First-principles data

We ran MACE-MPA-0 (machine-learned potential) on AlN (space group F-43m) and found that its volume of the unit cell is 85.68 Å³, its number of atoms in the cell is 8 and its volume per atom is 10.71 Å³.
We ran SevenNet-l3i5 (machine-learned potential) on PtAlO4 (space group Cmmm) and found that its volume of the unit cell (12 atoms) is 124.0 Å³ and its volume per atom is 10.34 Å³.
When FeGaAl (space group Pmmm) is calculated with r2SCAN meta-GGA, the volume of the unit cell is 46.35 Å³ and the number of formula units Z is 1.
We ran vdW-DF-C09 on GeSb2Se4 (space group R-3m) and found that its volume of the unit cell (hexagonal axes) is 516.2 Å³, its number of atoms in the cell is 21 and its volume per atom is 24.58 Å³.
We ran r2SCAN meta-GGA on NaCdPbSb (space group F-43m) and found that its volume of the unit cell (Z = 4) is 454.3 Å³ and its volume per atom is 28.40 Å³.
We ran r2SCAN meta-GGA on Sr2PtZn (space group Amm2) and found that its volume of the unit cell is 228.5 Å³, its number of atoms in the cell is 8 and its volume per atom is 28.56 Å³.
We ran r2SCAN+rVV10 on C12H8Br2CoN4 (space group P-1) and found that its volume of the unit cell (54 atoms) is 658.8 Å³.
We ran PBE+D3(BJ) on SbGaSe2Te (space group Pm) and found that its volume of the unit cell (Z = 2) is 252.5 Å³.
We ran MACE-MPA-0 (machine-learned potential) on Mo2Pt (space group R32) and found that its volume of the unit cell (hexagonal axes) is 274.7 Å³, its number of atoms in the cell is 18 and its volume per atom is 15.26 Å³.
We ran PET-OMat-S (machine-learned potential) on RhCo11 (space group Pmm2) and found that its volume of the unit cell (Z = 1) is 133.5 Å³.
When TiCoAl (space group Cmcm) is calculated with r2SCAN meta-GGA, the volume of the unit cell (12 atoms) is 161.5 Å³.
When Gd3AlO6 (space group Cmc21) is calculated with r2SCAN meta-GGA, the volume of the unit cell is 545.2 Å³ and the number of formula units Z is 4.
We ran MACE-MPA-0 (machine-learned potential) on Ti6Co4CuAg (space group I4/mmm) and found that its volume of the unit cell (Z = 2) is 340.7 Å³.
When PbSe2 (space group I4/mcm) is calculated with HSE06 hybrid DFT, the volume of the unit cell is 325.3 Å³ and the number of atoms in the cell is 12.
We ran MACE-MPA-0 (machine-learned potential) on Na2Au (space group I4/mcm) and found that its volume of the unit cell (Z = 4) is 312.5 Å³.
We ran DFT (PBEsol) on ZrAg2Ga (space group I4/mmm) and found that its volume of the unit cell (Z = 2) is 140.4 Å³ and its volume per atom is 17.55 Å³.
We ran HSEsol on ordered ZnTe0.5Se0.5 (space group P-4m2) and found that its volume of the unit cell is 100.3 Å³ and its number of atoms in the cell is 4.
We ran DFT-LDA on MnAs (space group P63/mmc) and found that its volume of the unit cell (4 atoms) is 55.64 Å³ and its volume per atom is 13.91 Å³.
We ran r2SCAN meta-GGA on Ag2HgSiTe4 (space group I-42m) and found that its volume of the unit cell is 505.6 Å³, its number of atoms in the cell is 16 and its volume per atom is 31.60 Å³.
When ZrInN2 (space group P4/mmm) is calculated with DFT (PBEsol), the volume of the unit cell (4 atoms) is 49.83 Å³ and the volume per atom is 12.46 Å³.
When CrWN2 (space group Cm) is calculated with CHGNet 0.3.0 (machine-learned potential), the volume of the unit cell is 75.02 Å³ and the number of formula units Z is 2.
We ran r2SCAN meta-GGA on Y4GeBiSe2 (space group P2/m) and found that its volume of the unit cell is 211.5 Å³ and its number of atoms in the cell is 8.
When Ta3CN2 (space group Imm2) is calculated with PET-MAD-S 1.6 (machine-learned potential), the volume of the unit cell is 280.3 Å³, the number of atoms in the cell is 24 and the volume per atom is 11.68 Å³.
When RbFeMo2O8 (space group P-3) is calculated with MACE-MPA-0 (machine-learned potential) (remark: not the ground state), the volume of the unit cell (12 atoms) is 233.2 Å³.
When MgRuO4 (space group P2/c) is calculated with r2SCAN+rVV10, the volume of the unit cell is 126.5 Å³, the number of atoms in the cell is 12 and the volume per atom is 10.54 Å³.
We ran DFT-LDA on marcasite-type RuAs2 (space group Pnnm) and found that its volume of the unit cell is 97.44 Å³ and its number of atoms in the cell is 6.
When β-Ga2O3 is calculated with DFT (PBE), the volume of the unit cell (Z = 4) is 219.3 Å³.
We ran r2SCAN meta-GGA on Sc2Zr8O19 (space group P-4m2) and found that its volume of the unit cell is 329.7 Å³ and its number of atoms in the cell is 29.
We ran r2SCAN meta-GGA on VRuFe4 (space group F-43m) (remark: doubtful) and found that its volume of the unit cell is 305.2 Å³, its number of formula units Z is 4 and its volume per atom is 12.71 Å³.
When Na2CdSiSeS3 (space group Cmm2) is calculated with DFT (PBEsol), the volume of the unit cell (32 atoms) is 674.2 Å³ and the volume per atom is 21.07 Å³.